Computed values

When C₃H₅N₅ (P2₁/c, #14) is calculated with r2SCAN+rVV10 shifted to the HSE06 gap, the refractive index at long wavelengths is 1.71, the electronic permittivity is 2.91, the refractive index at 589 nm is 1.73, the birefringence at long wavelengths is 0.243, the birefringence at 589 nm is 0.262 and the Abbe number is 41.

We ran r²SCAN on YPtSn (Pnma) and found that its field gradient Vzz (Y) is 1.08 ×10²¹ V/m², its field gradient Vzz (Sn) is 11.1 ×10²¹ V/m² and its field gradient's asymmetry (Sn) is 0.01.